First-principles data

According to PBEsol, SSnTe (space group R3m) has a cell volume V (hexagonal axes, 9 atoms) of 228.1 Å³.

According to r2SCAN, AgBa₂Ge (space group Amm2) has a cell volume V (Z = 2) of 278.8 Å³ and a volume per atom of 34.85 Å³.

At the r2SCAN level, As₂MnO₂Ra₂Zn₂ (space group I4/mmm) shows a cell volume V (18 atoms) of 369.2 Å³.

At the EAM (force field) level, Ti₄W (space group P2₁/m) shows a cell volume V (10 atoms) of 174.3 Å³ and a volume per atom of 17.43 Å³.

At the r2SCAN level, CGaOY (space group R3̄m) shows a cell volume V (hexagonal axes, 24 atoms) of 327.6 Å³ and a volume per atom of 13.65 Å³.

At the MS1 level, L12-ordered Au₃Cu shows a cell volume V of 62.26 Å³, a number of atoms in the cell of 4 and a volume per atom of 15.56 Å³.

According to r2SCAN, HfHg₃ (space group Pm3̄m) has a cell volume V of 84.20 Å³, a number of formula units Z of 1 and a volume per atom of 21.05 Å³.

According to r2SCAN+rVV10, ilmenite-type LiNbO3 (space group R-3) has a cell volume V (hexagonal axes) of 329.1 Å³ and a number of atoms in the cell of 30.

According to r2SCAN, CoNiB2 (space group Amm2) has a cell volume V (8 atoms) of 62.01 Å³.

At the MACE-MPA-0 (machine-learned potential) level, AlCu₂W (space group Fm3̄m) shows a cell volume V (Z = 4) of 214.7 Å³.

At the r2SCAN level, Cd₂F₈Pb (space group I4̄2m) shows a cell volume V (22 atoms) of 303.4 Å³ and a volume per atom of 13.79 Å³.

At the HSE06 level, beta-Mo₂O₈Zr shows a cell volume V (44 atoms) of 576.4 Å³.

According to rev-vdW-DF2, CdSn3O4 (space group P4mm) has a cell volume V of 144.3 Å³ and a number of formula units Z of 1.

At the r2SCAN-L level, Ge₄Si₂V₃ (space group C2) shows a cell volume V of 250.8 Å³ and a number of formula units Z of 2.

According to revPBE+D3, Be₂CdSe₃TeZn (space group Cm) has a cell volume V (16 atoms) of 354.2 Å³.

At the mBEEF level, LaOsSi₃ (space group I4mm) shows a cell volume V of 178.3 Å³ and a number of formula units Z of 2.

According to PET-OMat-S (machine-learned potential), Al₃As₄Ga₃P₂ (space group P3m1) has a cell volume V of 272.2 Å³ and a number of atoms in the cell of 12.

According to r2SCAN, AlCoIrMg (space group F4̄3m) has a cell volume V (Z = 4) of 215.5 Å³ and a volume per atom of 13.47 Å³.

At the HSEsol level, Ti4Ni4In2BiSb (space group I-4) shows a cell volume V (24 atoms) of 402.9 Å³.

According to r2SCAN+D3(BJ), C₃₂H₁₆O₆ (space group P2₁/c) has a cell volume V of 1077 Å³ and a number of formula units Z of 2.

According to LDA, PbHg3Se2Te2 (space group Pm) has a cell volume V of 502.6 Å³ and a number of atoms in the cell of 16.

According to PBEsol, O₈Si₂SnTi (space group P3) has a cell volume V of 229.9 Å³ and a number of atoms in the cell of 12.

At the MACE-MPA-0 (machine-learned potential) level, Co₂MnNiPt₄ (space group Fmm2) shows a cell volume V of 443.7 Å³ and a number of atoms in the cell of 32.

At the r2SCAN level, zinc-blende CdTe shows a cell volume V of 282.0 Å³ and a number of atoms in the cell of 8.

According to PBEsol, MgCdZn2S4 (space group Amm2) has a cell volume V of 359.1 Å³ and a number of formula units Z of 2.

According to PET-OMat-S (machine-learned potential), BaSi₆ (space group Cmcm) has a cell volume V of 568.8 Å³ and a number of formula units Z of 4.

According to r2SCAN+rVV10, Al₂BiSb (space group I4̄2d) has a cell volume V (Z = 4) of 487.4 Å³ and a volume per atom of 30.46 Å³.

At the PBEsol level, C₂GaSnZr₄ (space group P6̄m2) shows a cell volume V (8 atoms) of 136.7 Å³.

At the LDA level, In₄S₃Se (space group Pm) shows a cell volume V of 184.1 Å³, a number of formula units Z of 1 and a volume per atom of 23.01 Å³.

At the PBE level, CoNiPt₆Si₈ (space group Cm) shows a cell volume V (32 atoms) of 465.7 Å³ and a volume per atom of 14.55 Å³.

At the r2SCAN level, CaGaPtY (space group Amm2) shows a cell volume V of 189.0 Å³, a number of atoms in the cell of 8 and a volume per atom of 23.63 Å³.

According to PBE, CaF2-type CoSi₂ has a cell volume V of 153.8 Å³ and a number of atoms in the cell of 12.